Simulation summary

| Crystal | Space group | Theory | Highest r2SCAN phonon frequency [cm-1] | r2SCAN phonon entropy Sph(298 K) [J/(mol K)] | max. imag. phonon freq. (r2SCAN, listed as negative, 0 if none) [cm-1] | one-dimensional root-mean-square displacement of antimony at 0 K from r2SCAN [angstrom] | Mean vibration frequency of antimony atoms with the r²SCAN meta-GGA [cm-1] | Average force constant of the Sb atoms from the r2SCAN meta-GGA [N/m] |
|---|---|---|---|---|---|---|---|---|
| ordered GaSb0.5As0.5 | I-42d, #122 | r2SCAN+rVV10, harmonic | 270 | 70.0 | 0 | 0.0375 | 135 | 163 |